Calculated properties

[DFT (PBEsol)] Au₃La₃SbP₂H₃ (R3): unit-cell volume (hexagonal axes, 36 atoms) = 653.3 Å³, volume per atom = 18.15 Å³
[DFT (LDA)] KRbO (F4̄3m): cell volume V (12 atoms) = 257.0 Å³
[PET-MAD-S 1.6 (machine-learned potential)] TiRh3 (Pm-3m): volume of the conventional unit cell (Z = 1) = 56.03 Å³, volume per atom = 14.01 Å³
[PET-OMat-S (machine-learned potential)] ZnRbNaS₂ (P3m1): conventional cell volume = 134.9 Å³, number of atoms in the cell = 5, volume per atom = 26.98 Å³
[DFT (r2SCAN)] AlIrCoCr (F4̄3m): unit cell volume = 202.9 Å³, number of atoms in the cell = 16
[DFT (r2SCAN)] Al₂BeC₂ (P3m1): unit cell volume (Z = 1) = 45.90 Å³
[PBE+D3] In₃Sb₃SeTe₅S₃ (Cm): volume of the conventional unit cell (30 atoms) = 859.8 Å³, volume per atom = 28.66 Å³
[PET-OMat-S (machine-learned potential)] Se2MoO9 (P-3m1): unit cell volume = 150.7 Å³, number of formula units Z = 1, volume per atom = 12.56 Å³
[optPBE-vdW] ZnCo₃ (R3̄m): cell volume V (hexagonal axes) = 139.2 Å³, number of formula units Z = 3
[SevenNet-l3i5 (machine-learned potential)] B2 plutonium selenide: unit cell volume (Z = 1) = 47.83 Å³
[MACE-MPA-0 (machine-learned potential)] AgCaP (P6₃/mmc): volume of the conventional unit cell (Z = 2) = 127.3 Å³, volume per atom = 21.22 Å³
[DFT (LDA)] Ir₃TiO₈ (P2/m): cell volume V = 124.8 Å³, number of atoms in the cell = 12
[DFT (r2SCAN)] HgTl₂S₂ (P2₁/c): cell volume V (Z = 2) = 297.9 Å³
[SevenNet-0+D3(BJ) (machine-learned potential)] ZrS₃ (zirconium trisulphide) (P2₁/m): unit-cell volume = 160.1 Å³, number of formula units Z = 2, volume per atom = 20.01 Å³
[DFT (PBEsol)] Ni₂NbZr (Pm): conventional cell volume = 60.50 Å³, number of formula units Z = 1
[DFT (r2SCAN)] W₃Ti₂N₆ (P6₃22): unit cell volume = 226.8 Å³, number of atoms in the cell = 22, volume per atom = 10.31 Å³